DFT (r2SCAN) predicts that cadmium manganese chromium sulfide (CdMnCrS4) in Imma has a saturation magnetization of 0.59 T and a P(EF) of 100 %.

hybrid DFT (HSE06) predicts that barium scandium oxide (Ba2Sc2O5) in Pbam has a calculated direct gap Eg^dir of 4.32 eV.

DFT (r2SCAN) predicts that intermetallic Y6CoZn5 in Immm has an Y 4d partial density of states at the Fermi level per eV per Y atom of 0.96, a Co 3d partial density of states at the Fermi level per eV per Co atom of 0.20 and a Zn 3d partial density of states at the Fermi level per eV per Zn atom of 0.015.

DFT (r2SCAN) predicts that InAl5As3Sb3 in P3m1 has a lowest optical-branch frequency at the BZ center (negative for an imaginary mode) of 34.69 cm⁻¹.

DFT (r2SCAN) gives intermetallic NiSn4 in Ccce a C44 of 22.3 GPa, a C55 of 25.3 GPa and a C66 of 25.6 GPa.

r²SCAN shifted to the HSE06 gap gives potassium lithium arsenide (KLi2As) in Pmmn a calculated blueshift of the absorption onset from the bandgap of 0.54 eV, a direct optical absorption onset E_onset at 10 μm⁻¹ of 2.72 eV, a linear absorption coefficient (direct transitions, 589 nm) of 2.5 per μm and an ideal solar cell efficiency for a 0.5 μm thick absorber with direct absorption only of 22.4 %.

DFT (r2SCAN) predicts that Mg2Rh5B4 in Fmmm has a nearest-neighbour bond length d(Rh–B) of 2.07 Å and a nearest-neighbour bond length d(Mg–B) of 2.95 Å.

SevenNet-0 (machine-learned potential) predicts that intermetallic Sr8Ir4CoCu3 in R3m (remark: without LO-TO splitting) has a highest-frequency Γ mode without LO–TO splitting of 203 cm⁻¹.